DFT results

## indium gallium aluminum antimonide InGaAlSb3 [Imm2], In-site Mg (Mg_{In}), Δμ at the growth limit of lowest defect ΔH_f
r2SCAN+rVV10 with HSE06 band edges results
formation energy at the VBM for charge state 0: 0.66 eV
formation energy at the VBM for charge state -1: 0.69 eV

## CuC4N2H4Cl2 [C2/m]
r2SCANh results
largest on-site spin moment: 0.659 μ_B

## Ba3Ir2O9 [R-3c], temperature: 300
Boltzmann equation in the hybrid HSE06 results
HSE06-BTE average phonon linewidth normalized by frequency at 300 K: 3.63 %
relative coherence contribution to the lattice thermal conductivity at 300 K (BTE, HSE06): 25.82 %

## YPdSn3 [I4mm]
r2SCAN meta-GGA results
V_zz(Y): -0.82 ×10²¹ V/m²
EFG asymmetry parameter η at the Y site: 0.00
V_zz(Pd): -2.69 ×10²¹ V/m²
EFG asymmetry parameter η at the Pd site: 0.00
absolute value of eQV_zz/h at the palladium nucleus: 42.9 MHz
max. NQR freq. (Pd): 12.9 MHz

## ordered Zr0.5Ti0.5Ag4 [C2/m]
WC results
mean density of states in a window of roughly ±0.2 eV centred on E_F: 0.496 states/eV per atom

## CrB-type scandium monosilicide
r2SCAN meta-GGA results
E_f: -0.87 eV per atom

## ZrTaGe2Si2 [C2/m]
PET-OMAD-S (machine-learned potential) results
G_H: 61.35 GPa
Young's modulus (Voigt–Reuss–Hill average): 158.7 GPa
polycrystalline Poisson's ratio ν (Hill average): 0.294
speed of sound (longitudinal, polycrystalline): 5.092 km/s
aggregate shear-wave velocity V_S: 2.752 km/s
Debye temperature derived from elastic moduli: 361.5 K

## Mn2TiSnO6 [R3]
r2SCAN+U and HSE06 results
elastic constant C11: 327 GPa
elastic constant C12: 151 GPa
elastic constant C13: 123 GPa
elastic constant C33: 254 GPa
elastic constant C44: 85.6 GPa
elastic constant C14: 1.4 GPa

## strontium lanthanum iridium oxide SrLaIrO6 [P-31c], Mössbauer hyperfine parameters of 193Ir
r2SCAN meta-GGA results
Ir Mössbauer isomer shift with respect to iridium metal: 1.51 mm/s

## Ba(BF4)F [Pmn21], CB electrons
HSE06 + SOC results
Seebeck coefficient S at T = 600 K and doping concentration 1e+18 cm⁻³: -515 μV/K
Seebeck coefficient S at T = 600 K and doping concentration 1e+19 cm⁻³: -318 μV/K
Seebeck coefficient S at T = 600 K and doping concentration 1e+20 cm⁻³: -140 μV/K
Seebeck coefficient S at T = 600 K and doping concentration 1e+21 cm⁻³: -47 μV/K

## strontium calcium oxide Sr2CaO3 [P-3m1], ε_biax = -1% in the (0001) plane
GW (G0W0 from HSE06) results
calculated lowest direct bandgap: 5.926 eV

## intermetallic BaPb6Sn2 [P4/mmm]
r2SCAN meta-GGA results
calculated band gap: 0.00 eV

## ordered Ba0.25Sr0.75O [Cmmm], T/K = 300
r2SCAN meta-GGA results
cubic anharmonicity of the forces at classical thermal amplitudes as a percentage of the harmonic term: 16
% of heat-carrying phonon scattering from 4ph processes: 12
coherence contribution to lattice thermal conductivity in percent: 7

## intermetallic MgAg8Sn2 [C2/m]
r2SCAN meta-GGA results
N(E_F) including spin-orbit coupling: 0.26 per eV per atom

## KP [P212121], electrons
HSE06 + SOC results
Seebeck coefficient S at T = 900 K and doping concentration 1e+18 cm⁻³: -623 μV/K
Seebeck coefficient S at T = 900 K and doping concentration 1e+19 cm⁻³: -425 μV/K
Seebeck coefficient S at T = 900 K and doping concentration 1e+20 cm⁻³: -234 μV/K
Seebeck coefficient S at T = 900 K and doping concentration 1e+21 cm⁻³: -84 μV/K

## Sc2CI2 [P-3m1]
RPA@r2SCAN results
E_f: -1.20 eV per atom

## P6/mmm NbB2(10-11) on F-43m InSb(110)
r2SCAN+rVV10 with HSE06 band edges results
remark: this method failed a lab check: a barrier's change between two metals on one substrate
electron barrier height: -0.284 eV
hole barrier height: 0.373 eV

## sodium aluminum chromium oxide Na2AlCrO4 [P2/m]
r2SCAN+U results
energy separation to the next valence band of the same spin: 0.05 eV

## ordered NaSe0.5S0.5 [P-6m2]
r2SCAN meta-GGA results
ΔE_hull: 6 meV per atom
cohesive energy E_c: 2.90 eV per atom
mass density: 2.76 g/cm³

## In(101)/LaRh(111) interface, lattice match 4
r2SCAN+rVV10 results
separation work: 1.92 J m⁻²
closest atomic contact across the interface: 2.66 Å
V_CPD: 0.769 eV

## strontium uranium copper sulfide Sr2UCu2S5 [C2/m], neutral Cu vacancy (V_{Cu}), 30-atom host supercell
PBEsol+SOC results
remark: doubtful: the moment doesn't fit the electron count, so bands are partly filled on this k-mesh
M_tot per cell: 3.889 μ_B
largest on-site spin moment: 1.373 μ_B
maximum magnitude of the site-projected orbital moment: 1.710 μ_B

## Ba2Nb7O8Cl2 [I4/mmm]
r2SCAN meta-GGA results
E_f: -2.41 eV per atom

## gray As [R-3m], sheet, 2 layers
evGW0@r2SCAN results
calculated lowest direct bandgap: 2.782 eV
measured: bulk As (black arsenic, Cmce): band gap = 0.3 eV (direct, bulk)

## Ti4CrCN4 [C2/m], neutral Ti vacancy (V_{Ti}) (next to 1 C and 5 N), 30-atom host supercell
r2SCAN meta-GGA results
remark: not the ground state
mean outward NN displacement Δr around the defect: 0.090 Å
maximum displacement of a host atom from its unrelaxed position: 0.120 Å